[DFT (r2SCAN)] Li4GeO4 (Cmcm), neutral Ge vacancy, Ge-rich: ΔM_net = 0.0 μB
[r2SCAN+U] tetragonal spinel ZnMn2O4, neutral O vacancy defect, O-rich: ΔM_net = 0.0 μB
[r2SCAN+U] SrVO3 (P21/m), neutral O vacancy defect, site 2e at 0.52 0.25 0.12, O-rich: ΔM_net = 0.0 μB
[r2SCAN+U] Sr3CoRuO6 (C2/c), neutral Sr vacancy, site 4e at 0 0.11 0.25, Sr-rich: ΔM_net = 0.1 μB